{"formula": "Fr₂LiYAt₆", "sg": "Fm-3m, no. 225", "case": "substitutional selenium on the astatine site, 1 of 24 replaced", "xc": "r2SCAN+rVV10", "remark": "doubtful: it includes the strain energy of another functional's geometry", "ΔE_sub [eV]": 1.68}
{"formula": "PmTiSbO₆", "sg": "P312, no. 149", "case": "(11-22) facet", "xc": "r²SCAN", "surface formation energy [J/m2]": 1.11}